We ran r2SCAN fit to orders, mean field on Cr5NaSe8 [C2/m] and found that its TC^MFA (total-energy mapping) is 245 K. When Cl6CrMnTl [F-43m] (transition: Curie) is calculated with r2SCAN+U+rVV10 fit to orders, the TC^MFA (total-energy mapping) is 267 K, the paramagnetic Curie temperature θp by total-energy mapping of magnetic orders is 249 K, the magnon band width W_mag (fit to spin configurations) is 77 meV and the Dsw (energy-mapping method) is 127 meV Å².